DFT results

- Cd4SeTe3 in No. 215: revTPSS unit-cell volume 269.4 Å³, number of atoms in the cell 8
- Hf3Si in I4/mmm: N12 unit-cell volume (Z = 2) 151.5 Å³, volume per atom 18.93 Å³
- iron monoboride in No. 62: GGA-PBEsol volume of the conventional unit cell 61.87 Å³, number of formula units Z 4
- Bi10Te3 in No. 166: r²SCAN+rVV10 unit cell volume (hexagonal axes) 1376 Å³, number of atoms in the cell 39
- BaCd2Sn2 in No. 139: r²SCAN unit-cell volume 296.7 Å³, number of formula units Z 2
- NSiTi in No. 119: GGA-PBE volume of the conventional unit cell (12 atoms) 137.0 Å³, volume per atom 11.42 Å³
- LaNiInRuO6 in P21: r²SCAN+U unit cell volume (20 atoms) 232.8 Å³
- Cr2O6Ti in No. 136: GGA-PBE unit-cell volume 179.3 Å³, number of atoms in the cell 18
- Hf2NNbO5 in No. 7: HSE cell volume 201.8 Å³, number of atoms in the cell 18
- tricopper arsenide in No. 221: PET-OMAD-S (machine-learned potential) unit-cell volume 91.70 Å³, number of formula units Z 1
- Cu6IrRh in No. 187: PET-OMat-S (machine-learned potential) unit-cell volume (Z = 1) 100.6 Å³, volume per atom 12.57 Å³
- AlCuO6Sc2Zn in No. 10: r²SCAN volume of the conventional unit cell (Z = 2) 253.0 Å³